DFT results

With DFT-r2SCAN, we obtain for ScHfRuAl in P4mm a conventional cell volume of 71.00 Å³ and a number of atoms in the cell of 4.

Calculations on Cd3Hg2Zn2Te7 in R3m with DFT-PBEsol yield a conventional cell volume (hexagonal axes, 42 atoms) of 1363 Å³.

Calculations on WRuIrCu in Pmmm with DFT-PBEsol yield a conventional cell volume (4 atoms) of 54.57 Å³ and a volume per atom of 13.64 Å³.

Calculations on ScPt5 in C2/m with DFT-r2SCAN yield a conventional cell volume (Z = 2) of 188.2 Å³.